First-principles data

SrThNb2O8 [I-4] was studied in r2SCAN meta-GGA, where its average electron effective mass equals 4.30 m0.
RbPbAsO4 [P21/m] was studied in r2SCAN meta-GGA, where its average electron effective mass equals 0.86 m0.
K3Na(NO3)2 [P-3m1] was studied in r2SCAN meta-GGA, where its average electron effective mass equals 9.40 m0.
Within r2SCAN meta-GGA, O<sub>4</sub>PtSn [Cmmm, no. 65] is found to have an average electron effective mass of 0.30 m0.